First-principles data

PbRh3CsS2 (R-3m), temperature: 1200; PET-MAD; mean linear thermal expansion from 300 K to 1200 K in dynamics under a universal potential 17.6 10⁻⁶/K; largest less least expansion among the cell's axes, from 300 K to 1200 K, in dynamics under a universal potential 25.2 10⁻⁶/K